Crystal, Symmetry, Functional, Result
silver metasilicate, #36, r2SCAN+rVV10, unit cell volume (24 atoms) 316.8 Å³; volume per atom 13.20 Å³
BaAg2Hg2O4, #125, r²SCAN, volume of the unit cell 329.8 Å³; number of atoms in the cell 18
Li2ScOsO6, #14, r²SCAN, unit cell volume (Z = 2) 205.4 Å³; volume per atom 10.27 Å³
orthorhombic palladium diselenide, -, PBE+D3, volume of the conventional unit cell (12 atoms) 236.3 Å³
CsRbS, #129, r2SCAN+rVV10, unit cell volume (Z = 2) 224.0 Å³; volume per atom 37.34 Å³
niobium phosphide, #109, PET-OMAD-S (machine-learned potential), unit cell volume (Z = 4) 124.6 Å³
beta-pentalithium aluminate, -, r²SCAN, unit cell volume 184.0 Å³; number of formula units Z 2
SrHfAu2, P4/mmm, r²SCAN, unit cell volume (4 atoms) 92.27 Å³
MgZrN2, #166, TM, "cell volume (hexagonal axes, 12 atoms) 136.6 Å³; volume per atom 11.38 Å³"
BeTiCTe, #24, r²SCAN, conventional cell volume 289.4 Å³; number of atoms in the cell 16; volume per atom 18.09 Å³
CaCuO2, #65, HSE12s+SOC, conventional cell volume 92.64 Å³; number of formula units Z 2
Nb5S8, #149, r2SCAN+rVV10, unit cell volume 721.1 Å³; number of formula units Z 3; volume per atom 18.49 Å³
alpha-lithium antimonide, -, optB88-vdW, cell volume V 159.2 Å³; number of atoms in the cell 8
MgCd3S3Se, #156, HSE, unit-cell volume 205.3 Å³; number of formula units Z 1
Cs4Rb2PAs, #187, r2SCAN+SOC, unit cell volume (8 atoms) 361.8 Å³
Pt8Li, I4/mmm, r2SCAN+rVV10, cell volume V (18 atoms) 263.7 Å³
Sn5Si3, #115, WC, cell volume 232.4 Å³; number of atoms in the cell 8
FeCo4Al, #156, r²SCAN, unit cell volume (Z = 1) 68.22 Å³
Ge2Si3, #160, DFT-LDA, cell volume V (hexagonal axes) 611.2 Å³; number of formula units Z 6; volume per atom 20.37 Å³
WRh7, #225, HSE, unit cell volume (32 atoms) 437.9 Å³
PtNi2Si4, #166, DFT-LDA, volume of the unit cell (hexagonal axes) 278.9 Å³; number of formula units Z 3
TlMnF4, #15, GGA-PBE, volume of the unit cell (24 atoms) 398.6 Å³
BaSr2ZnTe4, #10, WC, unit cell volume (Z = 1) 274.4 Å³
Mo4C, Pmn21, r²SCAN, volume of the conventional unit cell 1098 Å³; number of atoms in the cell 80